BaSr(SeO4)2 (space group R-3) by DFT-r2SCAN → electronic contribution to the dielectric constant 2.81, ε0 − ε∞ 6.34, index of refraction 1.67, double refraction 0.035, optical reflectivity at photon energies below Eg 0.064, optical polarizability 17.0 Å³ per formula unit